First-principles data

Compound, Symmetry, Functional, Result
Ag₇Cu₂, I4/mmm, DFT (r2SCAN), unit cell volume (Z = 2) 288.3 Å³
Sr₇Mg₁₆VO₂₄, P1, PBE0, volume of the unit cell (48 atoms) 581.3 Å³; volume per atom 12.11 Å³
C₄H₈AgN₃S, P2₁/m, r2SCAN+rVV10, cell volume V 720.8 Å³; number of atoms in the cell 68; volume per atom 10.60 Å³
Pb₄C₃Ge, P3m1, rev-vdW-DF2, cell volume V (Z = 1) 175.2 Å³
CaSnP₂Se₆, P2₁, r2SCAN+rVV10, unit cell volume 502.4 Å³; number of atoms in the cell 20; volume per atom 25.12 Å³
Pb₂CdTe₃, I4/mmm, DFT-PBEsol, volume of the unit cell (12 atoms) 376.7 Å³
YTaAl, P4/nmm, HSE12s+SOC, cell volume V (6 atoms) 135.9 Å³
Bi, Im-3m, PET-OMat-S (machine-learned potential), volume of the conventional unit cell (2 atoms) 65.09 Å³
marcasite-type RuAs2, Pnnm, MACE-MPA-0 (machine-learned potential), cell volume (Z = 2) 102.6 Å³
Zr₆CoNi, Amm2, DFT (r2SCAN), unit cell volume 316.8 Å³; number of atoms in the cell 16
AlTaO₄ (aluminum orthotantalate), P4̄m2, DFT-PBE, volume of the conventional unit cell (Z = 1) 60.55 Å³
TiVFe4Si2, R-3m, DFT (r2SCAN), "unit-cell volume (hexagonal axes, 24 atoms) 268.6 Å³"
AgInB2C2, P-3m1, DFT-PBEsol, conventional cell volume (Z = 1) 65.75 Å³
γ-calcium orthosilicate, -, DFT (r2SCAN), volume of the conventional unit cell (Z = 4) 386.5 Å³; volume per atom 13.80 Å³
Au₃NbSe₂STe, Cm, HISS, unit cell volume (16 atoms) 450.9 Å³
Ti₂CO, P4/mmm, DFT (r2SCAN), unit-cell volume 39.39 Å³; number of formula units Z 1
Nb2Cu3Sb4, P63/mmc, DFT (r2SCAN), cell volume V (Z = 2) 369.5 Å³
Ir₃BSb, P2₁/m, r2SCAN+rVV10, volume of the conventional unit cell 305.2 Å³; number of formula units Z 4
Pb₂ZrTiO₆ (lead zirconate titanate 50/50), Pmm2, SevenNet-0 (machine-learned potential), unit cell volume 145.0 Å³; number of atoms in the cell 10
K₂UI₄Br₂, C2/m, r2SCAN+U, unit cell volume 774.0 Å³; number of formula units Z 2
Zn₆S₃Se₂Te, P3m1, Stillinger-Weber (force field), conventional cell volume (Z = 1) 270.0 Å³
C₁₅H₁₂O₂, P2₁, r2SCAN+rVV10, unit-cell volume (58 atoms) 529.0 Å³
ScBi (scandium monobismuthide), Pm3̄m, DFT-PBEsol, conventional cell volume (2 atoms) 49.31 Å³
KAgCu2Br4, I222, HSEsol, volume of the unit cell 445.2 Å³; number of atoms in the cell 16; volume per atom 27.83 Å³